Computed values

1. ZnBeSi2N4 (Pc): r2SCAN meta-GGA calculated density 4.16 g/cm³, signed distance to the hull of all other phases (positive above) 30 meV/atom, E_coh per atom 5.36 eV per atom
2. Mn2Ga6P (Cmm2): r2SCAN meta-GGA calculated density 5.91 g/cm³, signed distance to the hull of all other phases (positive above) 55 meV/atom, E_coh per atom 3.18 eV per atom, density of states at the Fermi level 0.25 per eV per atom
3. Li7VAs4 (C2/c): r2SCAN+rVV10 calculated density 3.13 g/cm³, signed distance to the hull of all other phases (positive above) -9 meV/atom, E_coh per atom 3.14 eV per atom
4. As2S5 (Fdd2): r2SCAN+rVV10 calculated density 2.61 g/cm³, signed distance to the hull of all other phases (positive above) 267 meV/atom, E_coh per atom 2.93 eV per atom
5. CuRhAl3 (P3m1): r2SCAN meta-GGA calculated density 5.468 g/cm³, mean nearest-neighbor separation 2.477 angstrom, average distance d_avg from Cu to the 11 nearest atoms 2.642 angstrom, average distance d_avg from Rh to the 11 nearest atoms 2.612 angstrom
6. RbCN (Pmmn): GGA-PBEsol calculated density 2.408 g/cm³, mean nearest-neighbor separation 1.783 angstrom, a-axis lattice constant 4.414 angstrom, lattice parameter b 6.385 angstrom, c-axis lattice parameter 5.456 angstrom, mean bond length between the Rb site and its 8 nearest neighbours 3.161 angstrom; vs measured: RbCN (cubic, Fm-3m): density 2.32 g/cm³
7. Ta3Nb2B6 (Cmmm): r2SCAN meta-GGA calculated density 11.19 g/cm³, signed distance to the hull of all other phases (positive above) 11 meV/atom, E_coh per atom 7.56 eV per atom, density of states at the Fermi level 0.24 per eV per atom
8. C4H12Pb (Pnma): r2SCAN+D3(BJ) calculated density 2.613 g/cm³, mean nearest-neighbor separation 1.155 angstrom, a-axis lattice constant 13.38 angstrom, lattice parameter b 7.962 angstrom, c-axis lattice parameter 6.382 angstrom, mean bond length between the Pb site and its 4 nearest neighbours 2.244 angstrom
9. monoclinic V2O3: r2SCAN+U calculated density 4.91 g/cm³, signed distance to the hull of all other phases (positive above) -47 meV/atom; vs measured: V2O3 (karelianite, corundum type, R-3c): density 5.021 g/cm³ (from X-ray cell)
10. Ag4Te5S (Pmmn): r2SCAN meta-GGA calculated density 6.54 g/cm³, signed distance to the hull of all other phases (positive above) 89 meV/atom, E_coh per atom 2.56 eV per atom, density of states at the Fermi level 0.52 per eV per atom
11. GdNiIn (P-62m): r2SCAN meta-GGA calculated density 8.98 g/cm³, signed distance to the hull of all other phases (positive above) -2 meV/atom, E_coh per atom 4.20 eV per atom, density of states at the Fermi level 0.61 per eV per atom
12. SiTe (R3m): HSE06+D3 calculated density 5.61 g/cm³, signed distance to the hull of all other phases (positive above) 242 meV/atom
13. RbLiFe2O4 (I4/mmm): r2SCAN+U calculated density 3.77 g/cm³, signed distance to the hull of all other phases (positive above) 318 meV/atom
14. Li5Fe5Ti2O12 (P1): r2SCAN meta-GGA calculated density 4.61 g/cm³, signed distance to the hull of all other phases (positive above) 61 meV/atom, E_coh per atom 5.28 eV per atom
15. NiSi3 (Cmce): r2SCAN meta-GGA calculated density 4.55 g/cm³, signed distance to the hull of all other phases (positive above) 226 meV/atom, E_coh per atom 4.70 eV per atom, density of states at the Fermi level 0.27 per eV per atom
16. Ta2Nb2MoP5 (P-6m2), P-6m2 order with 20% unlike pairs: r2SCAN meta-GGA calculated density 8.510 g/cm³, mean nearest-neighbor separation 2.513 angstrom, a-axis lattice constant 3.308 angstrom, c-axis lattice parameter 32.89 angstrom
17. amorphous Ti75Ta25 oxide: r2SCAN+rVV10 (remark: a learned potential made the glass) mass density (ρ) 5.083 g/cm³, Young's modulus E 107.505 GPa, ⟨CN_cation⟩ 5.573, mean bond length ⟨d⟩ 1.938 angstrom, E_form -3.208 eV per atom
18. ZnCd5SeSTe4 (P3m1), superlattice with 1/1 periodicity: r2SCAN meta-GGA calculated density 5.516 g/cm³, mean nearest-neighbor separation 2.669 angstrom, a-axis lattice constant 4.448 angstrom, c-axis lattice parameter 21.94 angstrom, average distance d_avg from S to the 4 nearest atoms 2.625 angstrom, average distance d_avg from Se to the 4 nearest atoms 2.638 angstrom
19. HfSnO4 (P2/c): r2SCAN meta-GGA calculated density 8.27 g/cm³, signed distance to the hull of all other phases (positive above) 29 meV/atom, E_coh per atom 6.30 eV per atom
20. Sn3Ta5O15 (Cm): r2SCAN meta-GGA calculated density 7.76 g/cm³, signed distance to the hull of all other phases (positive above) 105 meV/atom, E_coh per atom 6.59 eV per atom, density of states at the Fermi level 0.14 per eV per atom
21. LaNb7O19 (P321): r2SCAN meta-GGA calculated density 5.33 g/cm³, signed distance to the hull of all other phases (positive above) -2 meV/atom, E_coh per atom 6.82 eV per atom
22. Sr3Sn2Se2S3 (R-3m): r2SCAN meta-GGA calculated density 4.50 g/cm³, signed distance to the hull of all other phases (positive above) 95 meV/atom, E_coh per atom 4.15 eV per atom
23. In2S5 (C2/m): HSE06+D3 calculated density 3.720 g/cm³, mean nearest-neighbor separation 2.424 angstrom, a-axis lattice constant 12.53 angstrom, lattice parameter b 3.690 angstrom, c-axis lattice parameter 9.172 angstrom, interaxial angle β in the conventional cell 124.8 deg
24. K2ZnGeS4 (I-4): r2SCAN meta-GGA calculated density 2.84 g/cm³, signed distance to the hull of all other phases (positive above) 24 meV/atom, E_coh per atom 3.40 eV per atom
25. CsAg2VSeS3 (C2): r2SCAN+rVV10 calculated density 4.39 g/cm³, E_coh per atom 3.79 eV per atom
26. Si25.5Ba17O36.8N20.7 glass: r2SCAN+rVV10 (remark: a learned potential made the glass) mass density (ρ) 4.143 g/cm³, Young's modulus E 72.6 GPa, ⟨CN_cation⟩ 5.30, mean bond length ⟨d⟩ 2.311 angstrom, E_form -2.43 eV per atom
27. RbMoO(PO4)Cl (P4/nmm): r2SCAN+U calculated density 3.43 g/cm³, signed distance to the hull of all other phases (positive above) -14 meV/atom
28. BiNb2O6F (Imma): r2SCAN meta-GGA calculated density 5.91 g/cm³, E_coh per atom 5.82 eV per atom
29. amorphous Co80Ta14B6: r2SCAN meta-GGA (remark: a learned potential made the glass) mass density (ρ) 10.539 g/cm³, average number of nearest neighbors per atom 12.31, mean bond length ⟨d⟩ 2.539 angstrom, E_form 0.064 eV per atom
30. KNa9(CN2)4(N3)2 (P4/mmm): r2SCAN meta-GGA calculated density 2.01 g/cm³, E_coh per atom 4.26 eV per atom
31. Co2AgCu2In (P3m1): GGA-PBEsol calculated density 9.714 g/cm³, mean nearest-neighbor separation 2.546 angstrom, a-axis lattice constant 4.204 angstrom, c-axis lattice parameter 5.222 angstrom, mean first-shell distance at the Co site 2.692 angstrom
32. CuCoAuSe3 (P-3m1): r2SCAN+rVV10 calculated density 7.93 g/cm³, signed distance to the hull of all other phases (positive above) 63 meV/atom, E_coh per atom 3.71 eV per atom, density of states at the Fermi level 0.36 per eV per atom